Computed values

Bi4O3(BO3)2 (P21/c) (at 300 K) was studied in r2SCAN meta-GGA, where its 50% quantile of the κ$_L$-weighted phonon frequency distribution equals 28 cm-1 and its 90% quantile of the κ$_L$-weighted phonon frequency distribution equals 244 cm-1.
Within PBE0, a pair made of hafnium replacing germanium and aluminum replacing germanium in hexagonal GeO$_2$ (remark: the host may rearrange around Al_Ge–Hf_Ge(+1)) is found to have a binding energy (Al$_\text{Ge}$[+1] + Hf$_\text{Ge}$[0] ⇌ (Al$_\text{Ge}$–Hf$_\text{Ge}$)[+1], energy released on pairing) of 0.08 eV.
Within r2SCAN meta-GGA, AlF$_4$HRb$_2$ (P4/mmm) is found to have an E_above_hull of 21 meV/atom, an E$_{coh}$ of 4.23 eV/atom and a crystal density of 3.22 g/cc.
Within r2SCAN meta-GGA, Hf3SnO8 (P1) is found to have a shear modulus μ of 91 GPa and a Young's modulus E of 239 GPa.
Within r2SCAN meta-GGA, Cu$_2$GeMnS$_2$Te$_2$ (C2) is found to have a frequency of the highest phonon mode of 336 cm-1, a highest zone-centre LO frequency of 336 cm-1, a DOS-weighted average phonon frequency ω$_{av}$ of 163 cm-1, a first-moment Debye temperature of 313 K, a largest phonon band gap of 28 cm-1 and a vibrational zero-point energy of 30.4 meV/atom.
Within r²SCAN+rVV10, 1T-SSeTi (P3m1) is found to have a Pugh's ratio B/G of 1.46, a v$_l$ of 4.18 km s⁻¹, a v$_t$ of 2.50 km s⁻¹, an average sound speed v$_{avg}$ of 2.77 km s⁻¹, a characteristic Debye temperature Θ of 300 K and a theoretical minimum κ$_L$ of 0.68 W/m·K.
Within r2SCAN meta-GGA, yttrium zirconium nitride (Y$_5$ZrN$_6$) (C2/m) is found to have a shear modulus μ of 138 GPa, a Young's modulus E of 331 GPa, a Poisson's coefficient ν of 0.20, a crystal density of 6.09 g/cc, a hydrostatic bulk modulus of 185 GPa and a universal anisotropy factor A$_U$ of 0.00.
Within r²SCAN+rVV10, B$_6$O$_{17}$Si$_4$ (C2) is found to have a ΔE$_f$ of -2.66 eV/atom.
K3RbSeTe (R3m) was studied in RPA@r²SCAN, where its ΔE$_f$ equals -1.24 eV/atom.
Within r2SCAN meta-GGA, intermetallic Na$_4$AuTl (Fmmm) is found to have a worst-axis ρ$_{0λ}$ of 37.7 ×10⁻¹⁶ Ω m².
Within r2SCAN meta-GGA, copper germanide (Cu$_3$Ge) (P6$_3$/mmc) is found to have a shear modulus μ of 49 GPa and a Young's modulus E of 133 GPa.
Within r2SCAN meta-GGA, intermetallic V$_6$NiIr$_5$ (P2/m) is found to have an electronic density of states at the Fermi level N(E$_F$) of 0.78 per eV per atom.
intermetallic TaCuZn (I4mm) was studied in r2SCAN meta-GGA, where its unscreened Drude plasma frequency ħω_p equals 6.03 eV, its smallest principal Drude plasma energy ħω_p equals 4.72 eV, its lowest plasmon energy equals 17.98 eV, its Q$_{LSP}$ (−ε′/ε″) at 633 nm equals 0.16, its fraction of incident sunlight absorbed by an opaque specimen equals 40 % and its luminous transmittance T$_{lum}$ for a 10 nm thin film equals 37 %.
Within r²SCAN+rVV10, the (001) surface of AsInS (Pnma) is found to have a surface energy of 0.21 J/m2.
Within r²SCAN+U+rVV10, mercury manganese fluoride (HgMnF$_5$) (C2/c) is found to have a cell volume per atom of 13.9 Å³ per atom.
scandium carbide (Sc$_3$C$_4$) (P4/mnc) was studied in r2SCAN meta-GGA, where its average phonon frequency of the Sc atoms equals 249 cm-1 and its average phonon frequency of the C atoms equals 587 cm-1.